Calculated properties

## ZrAg2TeO6 (#148)
AFQMC on cohesion (against r2SCAN) results
AFQMC correction to E_coh: 0.03 eV per atom

## Cu2BeGeS4 (I-4)
AFQMC on cohesion (against r2SCAN) results
AFQMC correction to E_coh: 0.01 eV per atom

## LiCN (#62)
AFQMC on cohesion (against r2SCAN) results
AFQMC correction to E_coh: 0.09 eV per atom